Computed values

Zn2WO4 (C2/c), F on the O site, site (0.15, 0.29, 0.68), multiplicity 8, Wyckoff letter f / r2SCAN with HSE06 band edges (remark: further charges may be stable) / unpaired electron count at charge +1: 0.00 / unpaired electron count at charge 0: 1 / unpaired electron count at charge -1: 0.00
ordered AgIn0.5Al0.5Te2 (I-4), Te vacancy / r2SCAN+rVV10 with HSE06 band edges / unpaired electron count at charge +2: 0.00 / unpaired electron count at charge 0: 0.00 / unpaired electron count at charge -1: 1 / unpaired electron count at charge -2: 0.00
Ga4SnO7 (Pmn21), Ga on Sn's site / r2SCAN with HSE06 band edges / unpaired electron count at charge +1: 0.00 / unpaired electron count at charge 0: 1 / unpaired electron count at charge -1: 0.00
ErMoO4Cl (C2/m), O vacancy, on the 4i (0.46, 0, 0.2) site / r2SCAN with HSE06 band edges (remark: further charges may be stable) / unpaired electron count at charge +2: 0.00 / unpaired electron count at charge +1: 1 / unpaired electron count at charge 0: 0.00
tricalcium aluminate (I4/mmm), Cl on the O site, 4e Wyckoff site, (x, y, z) = (0, 0, 0.3) / r2SCAN with HSE06 band edges / unpaired electron count at charge +1: 0.00 / unpaired electron count at charge 0: 1 / unpaired electron count at charge -1: 0.00
TeSe (P1), N on the Se site, 1a site at (0.73, 0.77, 0.84) / r2SCAN+rVV10 with HSE06 band edges / unpaired electron count at charge +1: 0.00 / unpaired electron count at charge 0: 1 / unpaired electron count at charge -1: 0.00
Bi6ZnO7(PO4)2 (C2), Fe on the Zn site / r2SCAN with HSE06 band edges / unpaired electron count at charge +2: 4 / unpaired electron count at charge +1: 5 / unpaired electron count at charge 0: 4 / unpaired electron count at charge -1: 3 / unpaired electron count at charge -2: 4
ordered LiTa0.5Nb0.5O3 (R3), Ta vacancy / r2SCAN with HSE06 band edges / unpaired electron count at charge +3: 0.00 / unpaired electron count at charge +2: 1 / unpaired electron count at charge +1: 0.00 / unpaired electron count at charge 0: 1 / unpaired electron count at charge -5: 0.00